DFT results

formula & symmetry & case & method & remark & surface energy per unit area [J m⁻²] \\
\hline
HfNbMn$_3$Al intermetallic & #186 & (20$\bar{2}$1) slab & DFT-r2SCAN & - & 2.25 \\
scandium gallium nitride Sc$_3$GaN & #221 & (100) slab & DFT-r2SCAN & - & 1.48 \\
holmium chromium oxide Ho$_3$CrO$_6$ & #148 & (11$\bar{2}$3) slab & DFT-r2SCAN & may be polar & 1.51 \\
Zr$_4$CuAl$_7$ intermetallic & #10 & (10$\bar{1}$) slab & DFT-r2SCAN & - & 1.78 \\
mercury zinc telluride HgZnTe$_2$ & #115 & (112) slab & r²SCAN+rVV10 & - & 0.33 \\
Zr2N2Te & P63/mmc & (0001) surface & DFT-r2SCAN & - & 0.69 \\
barium oxide (BaO) & #194 & (10$\bar{1}$1) slab & DFT-r2SCAN & - & 0.66 \\
Cs2AgI & Fm-3m & (321) surface & DFT-r2SCAN & - & 0.15 \\